DFT results

BaAuBi3 [Pmn2_1] by r2SCAN+rVV10 → Ba-5d N(E_F) per eV per Ba atom 0.30, Au-5d N(E_F) per eV per Au atom 0.11, Bi-6s N(E_F) per eV per Bi atom 0.027, Bi-6p N(E_F) per eV per Bi atom 0.48
PbB4O7 [Pmn2_1] by vdW-DF2 → ΔH_f -2.40 eV atom⁻¹; vs experiment: formation enthalpy -2858 kJ/mol (298 K)
SrPdAl11 [C2/m] by DFT-r2SCAN → hyperbolic bandwidth 0.00 eV, average interband ε₂ between 800 and 2500 nm 80
BaSr2GaO4F [I4/mcm], 300 K by DFT-r2SCAN → median phonon MFP for thermal transport 15 nm, median heat-carrier speed 2.6 km s⁻¹, median τ_ph (heat carriers) 5.4 ps
chiolite (Na5Al3F14) by DFT-r2SCAN → dE_g/dP 106 meV/GPa, computed band gap volume deformation potential -5.63 eV, computed derivative of the smallest direct gap with respect to ln V -5.60 eV, bulk modulus B 52.9 GPa
CsTlRuBr6 [P312] by r2SCAN+rVV10 → volume 37.3 A^3/atom
Ba3Ga3Si2NbO14 [P321] by DFT-HSE06 → computed largest energy gap near the Fermi level 5.207 eV, computed E_gap (HOMO-LUMO) 5.207 eV
BaTaNbO6 [P2/m] by r2SCANh → computed energy band gap 3.93 eV
(001) ScMn2Ga5 surface [I4/mmm], ScGa-terminated, with 2 Ga beneath by DFT-r2SCAN → electron work function 3.49 eV
PdRhO4 [P2_1/c] by DFT-r2SCAN → d_NN(Rh–O) 1.94 Å, d_NN(Pd–O) 1.99 Å
Y2Ni4InSi3 [P-4m2] by DFT-r2SCAN → imaginary part of the interband dielectric function at 3 eV 8.9, imaginary part of the interband dielectric function at 5 eV 8.2
AlB5N6 [P3m1], biaxially strained by +0.75% in the (0001) plane by PET-OMAD-S (machine-learned potential) → direction-averaged lattice contribution to the thermal conductivity at 300 K 171.2 W/m·K, κ_ph(300 K) perpendicular to the c axis 221.7 W/m·K, lattice contribution to the c-axis thermal conductivity at 300 K 70.07 W/m·K, κ_l,avg (300 K, no isotope scattering) 207.4 W/m·K
In3P2As [I-4m2] by GFN1-xTB (tight binding) → C44 26.11 GPa, ν_VRH 0.349, Vickers hardness predicted by an empirical model 3.149 GPa, polycrystalline longitudinal sound velocity 4.278 km s⁻¹, transverse sound velocity v_t of the polycrystalline aggregate 2.058 km s⁻¹, elastic Debye temperature θ_D 229.5 K
InGaZnO4 [P2/m], Zn on the Ga site next to O-site N, ordered arrangement of the alloy atoms by DFT-r2SCAN (remark: the host may rearrange around N_O–Zn_Ga(+2)) → ε(2+/1−) − E_v 0.54 eV
Sc4CoCu2Al [R-3m] by DFT-r2SCAN → C_abs/V of a small sphere in water (400–700 nm) 18 μm²/μm³, C_abs/V of a small sphere in water (700–1350 nm) 8.4 μm²/μm³
BaCeAgTe2Se [Cmcm] by DFT-HSE06 → computed energy band gap 1.69 eV
La2ScIr4Ga3 [P-4m2] by DFT-r2SCAN → lanthanum electric field gradient (V_zz) -2.98 ×10²¹ V/m², η_Q(La) 0.19, magnitude of C_Q(La) 14.8 MHz, highest La NQR frequency 3.16 MHz, scandium electric field gradient (V_zz) 1.57 ×10²¹ V/m², η_Q(Sc) 0.00
(01-12) CaHf4S8 surface [R-3m], terminated by 2 S, with 2 Hf beneath by DFT-r2SCAN → electron work function 4.60 eV
La2Au3ZnGa4 [P-4m2] by DFT-r2SCAN → D(E_F) 0.41 per eV per atom
LaSbO4 [Cmmm] by DFT-HSE06 → electron band mass 0.37 m₀
W3TeO12 [P1] by DFT-r2SCAN → K/G 0.83, compressional wave velocity 4.83 km s⁻¹, transverse wave speed c_T 3.28 km s⁻¹, average speed of sound 3.58 km s⁻¹, T_D 457 K, minimal lattice thermal conductivity (k_min) 1.2 W/m·K
LiFeV(PO4)2F2 [P1] by r2SCAN+U → average net Bader charge per Li atom 0.92 e, average net Bader charge per Fe atom 2.10 e, average net Bader charge per V atom 2.34 e, average net Bader charge per P atom 3.89 e, average net Bader charge per O atom -1.46 e, average net Bader charge per F atom -0.73 e
PbSnBr4 [P2/m] by r2SCAN+rVV10 → energy above the hull (EAH) 48 meV atom⁻¹, crystal binding energy relative to isolated atoms 2.98 eV atom⁻¹, mass per unit volume 5.19 g/cc, spin-orbit-corrected formation energy per atom -0.843 eV atom⁻¹
RbKSnSeS2 [P-1] by r2SCAN+rVV10 → dE_g/dP 45.3 meV/GPa, computed band gap volume deformation potential -0.81 eV, computed derivative of the smallest direct gap with respect to ln V 0.04 eV, bulk modulus B 17.8 GPa